Q: What does SevenNet-0 (machine-learned potential) give for Mo3W (Fm-3m)?
A: The cell volume is 256.4 Å³ and the number of atoms in the cell is 16.

Task: estimate the revTPSS result for Mg3Zn5Hf4O16 (P2).
Answer: unit-cell volume 329.3 Å³ and number of formula units Z 1

Q: What does r2SCAN+rVV10 give for Pd$_{3}$ZnIn$_{4}$ (Im$\bar{3}$m)?
A: The unit cell volume (16 atoms) is 280.0 Å³.

Task: estimate the PW91 result for rocksalt ScAs (Fm$\bar{3}$m).
Answer: unit-cell volume 165.6 Å³, number of formula units Z 4 and volume per atom 20.70 Å³

Task: estimate the GGA-PBEsol result for Ba$_{2}$ZrNbO$_{6}$ (P4/mmm).
Answer: unit cell volume 141.6 Å³ and number of atoms in the cell 10

Q: What does GGA-PBE give for Mg$_{3}$Au (P6$_{3}$/mmc)?
A: The conventional cell volume (Z = 2) is 163.6 Å³.

Task: estimate the PET-OMAD-S (machine-learned potential) result for Ga$_{2}$In$_{3}$YN$_{6}$ (Amm2).
Answer: cell volume V 287.5 Å³ and number of formula units Z 2

Task: estimate the PET-OMat-S+D3(BJ) (machine-learned potential) result for CdHgZn$_{2}$S$_{4}$ (P$\bar{4}$2m).
Answer: volume of the conventional unit cell 178.5 Å³ and number of formula units Z 1